First-principles data

At the r2SCAN+rVV10 level, aluminium thiophosphate (space group P$\bar{4}$2c, #112) (remark: without LO-TO splitting) shows a highest-frequency Γ mode without LO–TO splitting of 597 cm-1.

According to HSE06, BSi$_2$As (space group I$\bar{4}$2d, #122) (-0.5% biaxial strain in the (100) plane) (remark: without LO-TO splitting) has a highest-frequency Γ mode without LO–TO splitting of 777 cm-1.

At the PET-OMat-S (machine-learned potential) level, B2 ZnMn (space group Pm$\bar{3}$m, #221) (remark: without LO-TO splitting) shows a highest-frequency Γ mode without LO–TO splitting of 225 cm-1.

According to r2SCAN, RbIn$_2$ClBr$_2$ (space group I4/mmm, #139) (on the lattice of KIn2ClBr2) (remark: without LO-TO splitting) has a highest-frequency Γ mode without LO–TO splitting of 130 cm-1.

According to HSE06, Sr$_2$IrH$_5$ (space group I4mm, #107) (+2.4% uniaxial strain along [001]) (remark: without LO-TO splitting) has a highest-frequency Γ mode without LO–TO splitting of 2001 cm-1.

At the HISS level, HfPtIn$_5$ (space group P4/mmm, #123) (remark: without LO-TO splitting) shows a highest-frequency Γ mode without LO–TO splitting of 175 cm-1.

At the r2SCAN+rVV10 level, VF5 (space group Pnma) (remark: has imaginary modes; without LO-TO splitting) shows a highest-frequency Γ mode without LO–TO splitting of 828 cm-1.

At the r2SCAN level, La$_3$RhO$_6$ (space group R$\bar{3}$, #148) (remark: without LO-TO splitting) shows a highest-frequency Γ mode without LO–TO splitting of 543 cm-1.

At the PBEsol level, GaSiO$_3$ (space group P$\bar{3}$1m, #162) (remark: without LO-TO splitting) shows a highest-frequency Γ mode without LO–TO splitting of 797 cm-1.